When Ba₂VSe₅ (barium vanadium selenide) (Cm, No. 8) is calculated with r2SCAN+rVV10, the energy above hull is 105 meV/atom, the cohesive energy is 4.30 eV/atom, the states at Fermi level is 0.22 per eV per atom, the unenhanced Sommerfeld coefficient is 4.24 mJ/(mol K²) and the density is 5.02 g/cm³.
We ran r²SCAN on Sc3HfTi2N6 (C2/m) and found that its energy above hull is 28 meV/atom, its cohesive energy is 6.79 eV/atom, its states at Fermi level is 0.31 per eV per atom, its unenhanced Sommerfeld coefficient is 8.8 mJ/(mol K²), its density is 6.36 g/cm³ and its formation energy with spin-orbit coupling is -2.074 eV/atom.